DFT results

Compound	Symmetry	System	Functional	Remark	Result
Ti2AgLa5O7S5	Pnma, no. 62	-	r²SCAN	-	electron band mass 3.80 m₀
Al2InSc2N5	P-1, no. 2	using the Sc2InGa2N5 cell parameters	N12	-	theoretical band-gap energy 1.67 eV
AuCa2Sb	Fm-3m, no. 225	Sb-site N (NSb), in the growth limit that most favours this defect	r²SCAN+rVV10 with HSE06 band edges	-	formation energy (EF = Eg/2) 2.37 eV
Hf4C3N	I4/mmm, no. 139	-	r²SCAN	-	heat of formation -1.35 eV atom⁻¹
OsMg2H6	Fm-3m, no. 225	-	r²SCAN	-	average QTAIM charge of Mg 1.70 e; average QTAIM charge of Os -0.49 e; average QTAIM charge of H -0.49 e
double perovskite TaScBa2O6	Fm-3m, no. 225	O-site vacancy (VO)	r²SCAN with HSE06 band edges	further charges may be stable	unpaired electron count at charge +2 0.00; unpaired electron count at charge +1 1; unpaired electron count at charge 0 0.00
FeZrHf2	Cmcm, no. 63	-	r²SCAN	-	theoretical band-gap energy 0.00 eV
Cu3Ag	P4/nmm	-	r²SCAN	-	plasma frequency 8.6 eV; Fermi velocity vF (rms) 1.15 ×10⁶ m/s; sum of the spin-up and spin-down DOS at the Fermi energy 0.28 per eV per atom; Eliashberg coupling constant λ 0.16; transport EPC parameter 0.16; phonon energy ħω where cumulative λtr(ω) reaches λtr/2 14 meV